Simulation summary

Formula	Space group	System	Theory	Isotropic surface stress f (tensile positive) [N/m]
NiPt4	#87	(1 0 1) slab, half a layer of Ni termination above Pt	r²SCAN	1.5
GaV2O6	#8	(0 1 0) slab, GaV2O6 termination above GaV2O6	r2SCAN+U	1.8